1. ScNiRhIn (F4̄3m): r²SCAN L* (CIELAB colour) 73, a* value 3, b* coordinate in CIELAB colour space 2, C*_ab 3
2. FeO (C2/c), at 600 K: r2SCAN+U 50% thermal conductivity accumulation frequency at 100 nm grain size 118 cm-1, 90% thermal conductivity accumulation frequency at 100 nm grain size 265 cm-1
3. Co₃Pd (P6₃/mmc): r²SCAN free-carrier plasma frequency 5.88 eV, r.m.s. Fermi speed 6.29 ×10⁵ m/s, bulk resistivity × electron mean free path 11.7 ×10⁻¹⁶ Ω m², plasma frequency along the direction where it is lowest 5.74 eV, maximum plasma energy ħω_p 6.15 eV, product of resistivity and electron mean free path along the most favourable axis 9.89 ×10⁻¹⁶ Ω m²
4. AgNaCu₂Se₂ (P3̄m1): PET-OMat-S (machine-learned potential) lowest optical phonon frequency at Γ (imaginary shown as negative) 44.29 cm-1
5. Na5AmO6 (C2/m): r2SCAN + SOC r2SCAN E_g w/ SOC 1.43 eV
6. MgDyAlPb₂ (P3m1): PET-OMat-S (machine-learned potential) lowest optical phonon frequency at Γ (imaginary shown as negative) 54.77 cm-1
7. Cu₃AsSeS₃ (Cm), (001) surface, top layer half a plane of SeS, then 2 Cu and, on the other side, top layer half a plane of SeS, then CuAs: r²SCAN mean surface excess energy per unit area 0.49 J/m2, average tensile surface stress (τ_11 + τ_22)/2 0.6 N/m
8. Ga₄N₃As (P3m1): BEEF-vdW atomic volume 14.5 Å³ per atom
9. Ca₄HoO(BO₃)₃ (Cm): r²SCAN average frequency weighted by the Ca partial VDOS 227 cm-1, average frequency weighted by the Ho partial VDOS 130 cm-1, average frequency weighted by the B partial VDOS 904 cm-1, average frequency weighted by the O partial VDOS 463 cm-1
10. CaY₂SnO₆ (R3), ε_biax = +4.5% in the (101̄0) plane: r²SCAN lowest optical phonon frequency at Γ (imaginary shown as negative) 132.7 cm-1
11. Y₈C₃NS₄ (R3̄m): r²SCAN plasma frequency along the a axis 3.2 eV, c-axis plasma frequency 3.0 eV
12. AgZn₇Al₄ (P3̄m1): r²SCAN ΔE_f 0.02 eV per atom
13. PbMn(SO4)2 (P43212): r2SCAN+U and HSE06 elastic constant C11 125 GPa, elastic constant C12 53.1 GPa, elastic constant C13 36.1 GPa, elastic constant C33 146 GPa, elastic constant C44 19.5 GPa, elastic constant C66 29.3 GPa
14. ScAgGa₂ (Pnma): r²SCAN elastic constant C11 162 GPa, elastic constant C12 71.9 GPa, elastic constant C13 52.9 GPa, elastic constant C22 159 GPa, elastic constant C23 65.3 GPa, elastic constant C33 182 GPa
15. MnGa2PO8 (Cmmm): GGA-PBEsol (remark: without LO-TO splitting) highest phonon wavenumber at q = 0 (without LO–TO splitting) 818 cm-1
16. wurtzite GaN, interstitial molybdenum: r2SCAN with HSE06 band edges (remark: further charges may be stable) unpaired electron count at charge +4 0.00, unpaired electron count at charge +3 3, unpaired electron count at charge +2 2, unpaired electron count at charge +1 1
17. Ba₂Sn₃O₈ (C2/m), tin-site antimony, lattice site 2a (0 0 0), growth environment most favourable for its incorporation: r2SCAN with HSE06 band edges (remark: further charges may be stable) defect formation energy ΔH_D,q (q = +1, E_F = E_V) -3.03 eV, defect formation energy ΔH_D,q (q = -1, E_F = E_V) 5.07 eV
18. glassy O₀.₆₆₆₇Hf₀.₃₃₃₃, oxygen-site fluorine: HSE (remark: this method missed its lab check; a learned potential made the glass; only 2 of 6 sites gave a value) standard deviation over sites of the vertical charge transition level above the VBM, charge 0 to +1 0.36 eV
19. C₁₀H₁₂N₂O₁₀Zn₂ (P2₁/c): r2SCAN+rVV10 electric field gradient V_zz at N -8.21 ×10²¹ V/m², η_Q(N) 0.49, unsigned quadrupole coupling constant (QCC) of N 4.06 MHz, N NQR frequency ν_NQR (highest line) 3.54 MHz, electric field gradient V_zz at Zn 1.48 ×10²¹ V/m², η_Q(Zn) 0.38
20. SrPdAg (Cmcm): r²SCAN Re ε_r at 633 nm wavelength -4.5, imaginary part of the dielectric function at 633 nm 8.1
21. CaMg2In8 (C2/m): r²SCAN electric field gradient V_zz at Ca 0.19 ×10²¹ V/m², η_Q(Ca) 0.25, unsigned quadrupole coupling constant (QCC) of Ca 0.190 MHz, Ca NQR frequency ν_NQR (highest line) 0.040 MHz, electric field gradient V_zz at Mg 0.18 ×10²¹ V/m², η_Q(Mg) 0.21
22. Mo₃Fe₂C (P4₁32), double counting: fixed, bands: r2scan, kelvin: 600: r2SCAN+DMFT at 600 K with a fixed double counting magnetic-ion share of the DMFT DOS at the gap edge where that share is smaller (0 if gapless or if a wide band sets the gap) 0.00 %
23. AgGe₂As₃ (Cc): r2SCAN + SOC (remark: The undoped crystal's own electrons and holes change the coefficient by 10 μV/K or more up to 10²⁰ per cm³ at 300 K, up to 10²⁰ at 600 K and up to 10²¹ at 900 K, and the second set's often at heavier doping and lower temperature too. Those values, of which some even have their sign reversed, hang on the overlap, and on giving electrons and holes the same relaxation time. r2SCAN can close a real gap. HSE06 gives these bands no gap) relaxation-time-normalized electrical conductivity of the undoped crystal at room temperature 21 ×10¹⁸ per Ω m s, relaxation-time-normalized electrical conductivity of the undoped crystal at 600 K 24 ×10¹⁸ per Ω m s, relaxation-time-normalized electrical conductivity of the undoped crystal at 900 K 28 ×10¹⁸ per Ω m s
24. CaZn₂Ga₃ (P6/mmm): r²SCAN average interband contribution to Im(ε) in the 800–2500 nm range 40